Calculated properties

Calculations on Eu2GaAl3 in R-3m with r²SCAN yield a cell volume V (hexagonal axes) of 385.2 Å³, a number of formula units Z of 3 and a volume per atom of 21.40 Å³.

With r²SCAN, we obtain for Pt in Fm-3m a volume of the unit cell (4 atoms) of 61.18 Å³.

Calculations on the sodium cadmium tin chloride Na₂CdSnCl₆ in R3 with r2SCAN+SOC yield a conventional cell volume (hexagonal axes) of 787.2 Å³ and a number of atoms in the cell of 30.

Calculations on the Sc-Rh-Al compound Sc₂RhAl in P4/mmm with r²SCAN yield a cell volume of 71.80 Å³ and a number of formula units Z of 1.